Simulation summary

[r2SCAN+rVV10] GePO3F [P21/c], at 300 K: phonon frequency below which 50% of the heat is carried = 50 cm-1, phonon frequency below which 90% of the heat is carried = 248 cm-1
[r2SCAN] tetragonal LaOCl, at 300 K: phonon frequency below which 50% of the heat is carried = 79 cm-1, phonon frequency below which 90% of the heat is carried = 341 cm-1
[r2SCAN] wurtzite CdO, at 300 K: phonon frequency below which 50% of the heat is carried = 59 cm-1, phonon frequency below which 90% of the heat is carried = 128 cm-1
[r2SCAN+rVV10] BaAl2SnS6 [C2/c, #15], at 300 K: phonon frequency below which 50% of the heat is carried = 36 cm-1, phonon frequency below which 90% of the heat is carried = 123 cm-1
[r2SCAN] Dy2Cu(SO4)2(TeO3)2 [P-1, #2], at 300 K: phonon frequency below which 50% of the heat is carried = 45 cm-1, phonon frequency below which 90% of the heat is carried = 194 cm-1
[r2SCAN+rVV10] rock-salt SrTe [Fm-3m, #225], at 300 K: phonon frequency below which 50% of the heat is carried = 62 cm-1, phonon frequency below which 90% of the heat is carried = 96 cm-1
[r2SCAN] Cu2GaAlSe2S2 [C2, #5], at 600 K: phonon frequency below which 50% of the heat is carried = 33 cm-1, phonon frequency below which 90% of the heat is carried = 60 cm-1
[r2SCAN+rVV10] RbGdSe2 [R-3m], at 300 K: phonon frequency below which 50% of the heat is carried = 53 cm-1, phonon frequency below which 90% of the heat is carried = 106 cm-1